DFT results

Formula; Space group; Theory; Direct optical absorption onset E_onset at 1 μm⁻¹ [eV]; Computed absorption onset energy minus bandgap [eV]; Direct optical absorption onset E_onset at 10 μm⁻¹ [eV]; Absorption coefficient at 589 nm from direct transitions [per μm]; Ideal solar cell efficiency η (thickness L = 0.5 μm, direct absorption) [%]
åkermanite-type Ba2CoGe2O7; -; r2SCAN+U shifted to the HSE06 gap; 4.63; 0.92; 5.53; 0.00; 0.0
GdBiO2I2; P4mm, #99; r2SCAN+rVV10 shifted to the HSE06 gap; 3.07; 0.48; 3.89; 0.00; 3.0